Calculated properties

Task: estimate the r2SCAN+rVV10 with HSE06 band edges result for a native As interstitial in luzonite-type InGa3As4.
Answer: transition level above valence band (+1/0) 0.99 eV and transition level below conduction band (+1/0) 0.01 eV

Task: estimate the r2SCAN+rVV10 result for K3Sb2 [C2/c].
Answer: interband ε2 (3 eV) 6.4 and interband ε2 (5 eV) 4.9

Task: estimate the r²SCAN result for LaNb2Al4 [I4/mmm].
Answer: absorption of a small sphere in water (400 to 700 nm) 13 μm²/μm³ and absorption of a small sphere in water (700 to 1350 nm) 5.4 μm²/μm³

Q: What does HSE06 with spin–orbit coupling give for electrons in HfCoP [Pnma]?
A: The Seebeck coefficient at 600 K (doping 1e+18 per cm³) is -35 μV/K, the Seebeck coefficient at 600 K (doping 1e+19 per cm³) is -36 μV/K, the Seebeck coefficient at 600 K (doping 1e+20 per cm³) is -45 μV/K and the Seebeck coefficient at 600 K (doping 1e+21 per cm³) is -45 μV/K.

Task: estimate the r²SCAN result for Sc3Mn2PdGe3 [Amm2].
Answer: largest spin moment within a sphere 3.63 μB and best other order less best altermagnet -61 meV per magnetic atom

Task: estimate the r2SCAN+rVV10 with HSE06 band edges result for Sn at the Ga position in In2GaF5 [C2/c].
Answer: transition level above valence band (+1/0) 1.28 eV, transition level below conduction band (+1/0) 1.63 eV, transition level above valence band (0/-1) 1.32 eV and transition level below conduction band (0/-1) 1.59 eV

Experiment gives Lu2V2O7 (Fd-3m) a saturation moment per atom of 0.169 μB (pyrochlore, 4.2 K).
Task: estimate the r2SCAN+U result for pyrochlore Lu2V2O7 [Fd-3m].
Answer: net magnetic moment 0.18 μB/atom

Q: What does r²SCAN give for VCrMn2 [P4/mmm]?
A: The plasma frequency is 4.88 eV, the rms Fermi velocity is 6.12 ×10⁵ m/s, the resistivity times mean free path is 13.3 ×10⁻¹⁶ Ω m², the lowest plasma frequency is 4.84 eV, the highest plasma frequency is 4.90 eV and the resistivity times mean free path along best axis is 13.0 ×10⁻¹⁶ Ω m².

Experimentally, Y2S3 (monoclinic, P21/m) has a band gap of 2.58 eV.
Task: estimate the HSE result for Y2S3 [R-3c].
Answer: computed band gap 3.43 eV

Task: estimate the HSE result for a native Ta interstitial in Sr2TaN3 [C2/c] (remark: further charges may be stable).
Answer: transition level above valence band (0/-1) 2.72 eV and transition level below conduction band (0/-1) 0.79 eV

Task: estimate the r2SCAN+rVV10 with HSE06 band edges result for a native Ga interstitial in CaGa2Se4 [I422] (optimal growth conditions for forming the defect).
Answer: formation energy with Fermi level in mid gap 0.94 eV

Task: estimate the r2SCAN+U+rVV10 result for NaTlFe2Cl8 [C2/m].
Answer: field gradient Vzz (Na) -0.31 ×10²¹ V/m², field gradient's asymmetry (Na) 0.13, quadrupole coupling size (Na) 0.792 MHz, highest NQR line (Na) 0.397 MHz, field gradient Vzz (Tl) -10.1 ×10²¹ V/m² and field gradient's asymmetry (Tl) 0.74

Task: estimate the r2SCAN+rVV10 with HSE06 band edges result for a Te monovacancy in In2Te2Se [Cc] (Wyck. 4a, frac. coords. 0.15 0.28 0.9, most defect-favoring growth limit) (remark: further charges may be stable).
Answer: formation energy with Fermi level at valence band top (charge +2) 1.16 eV, formation energy with Fermi level at valence band top (charge 0) 1.83 eV, formation energy with Fermi level at valence band top (charge -1) 2.98 eV, formation energy with Fermi level at valence band top (charge -2) 4.14 eV and formation energy with Fermi level at valence band top (charge -3) 6.41 eV

Task: estimate the r²SCAN result for LaPdPt4 [P-6m2].
Answer: interband ε2 (3 eV) 14 and interband ε2 (5 eV) 7.8

Task: estimate the r²SCAN result for Sc4Al3GaO12 [P-1].
Answer: lowest optical phonon at the zone centre (negative if imaginary) 136.1 cm⁻¹, mean electronic relative permittivity 4.196 and long-wavelength refractive index (mean over directions) 2.049

Task: estimate the r2SCAN+rVV10 result for CrW2Se2S4 [R3m].
Answer: net magnetic moment 0.00 μB/atom

Experimentally, Ag3AuTe2 (I4132) has a density of 9.214 g/cm³ (petzite, cubic, 298 K, X-ray density).
Task: estimate the r²SCAN result for Ag3AuTe2 [I4_132].
Answer: energy above hull 1 meV/atom, cohesive energy 2.86 eV/atom, density 8.98 g/cm³ and formation energy with spin-orbit coupling -0.089 eV/atom

Q: What does HSE06 with spin–orbit coupling give for holes in Tl2SnF6 [P-3m1]?
A: The Seebeck coefficient at 900 K (doping 1e+18 per cm³) is 885 μV/K, the Seebeck coefficient at 900 K (doping 1e+19 per cm³) is 687 μV/K, the Seebeck coefficient at 900 K (doping 1e+20 per cm³) is 488 μV/K and the Seebeck coefficient at 900 K (doping 1e+21 per cm³) is 288 μV/K.

Task: estimate the r2SCAN+rVV10 result for the hafnium dihydride (101)/body-centered cubic tungsten(111) interface, fit 4.
Answer: work of separation 3.22 J/m², shortest distance across 1.82 Å and contact potential -0.450 eV

Q: What does HSE give for holes in rocksalt TbBi?
A: The Seebeck coefficient at 600 K (doping 1e+18 per cm³) is -9 μV/K, the Seebeck coefficient at 600 K (doping 1e+19 per cm³) is -9 μV/K, the Seebeck coefficient at 600 K (doping 1e+20 per cm³) is -8 μV/K and the Seebeck coefficient at 600 K (doping 1e+21 per cm³) is 8 μV/K.

Q: What does r2SCAN+rVV10 give for Tl2PbThS4 [P2/m]?
A: The formation energy is -1.19 eV/atom.

Q: What does r2SCAN+rVV10 give for Ca4AuBiO [I4mm]?
A: The volume is 25.0 Å³/atom.

Q: What does r2SCAN+D3(BJ) give for AgHS [Aem2] ((100)-plane biaxial strain: +1.5%)?
A: The lowest optical phonon at the zone centre (negative if imaginary) is 47.23 cm⁻¹.

Q: What does r²SCAN give for ZnS2O7 [P-1] (temperature: 300 K)?
A: The median speed (heat carriers) is 2.5 km/s.

Q: What does r2SCAN+rVV10 give for PON3H6 [P2_1/c]?
A: The electron mass (at 11° from c) is 0.49 m_e, the electron mass (along b) is 0.51 m_e and the electron mass (at 11° from the normal to the bc plane) is 0.55 m_e.

Q: What does WC give for Cd5Zn2Se3Te4 [R3m] (+1.12% shear strain between [1-100] and [11-20])?
A: The computed band gap is 0.17 eV.

Task: estimate the r2SCAN+D3(BJ) result for a sheet of TaSn2SSe5 [Cm] (1-layer).
Answer: cleavage energy 0.31 J/m2

Task: estimate the r2SCAN+rVV10 result for Ba2MnTeSe2 [Pnma].
Answer: electron density of states mass 0.63 m_e, effective density of conduction states at 300 K 1.2e+19 per cm³, distance to the next conduction band of its spin 0.10 eV, hole mass 1.1 m_e, hole density of states mass 1.1 m_e and effective density of valence states at 300 K 2.9e+19 per cm³

Task: estimate the PET-OMAD-S (machine-learned potential) result for SnPTe3 [P21/m].
Answer: volume 28.8 Å³/atom

Q: What does r²SCAN give for Fe9Ga7O24 [P1]?
A: The bulk modulus is 191 GPa.

Task: estimate the PET-OMat-S (machine-learned potential) result for Cs3Ag3P2 [R-3m].
Answer: bulk modulus 18 GPa

Task: estimate the r²SCAN result for SrRu2AsP [I4mm].
Answer: shear modulus 48.3 GPa, Young's modulus 123 GPa, Poisson ratio 0.27, density 6.88 g/cm³, hydrostatic bulk modulus 77.9 GPa and universal anisotropy index 2.0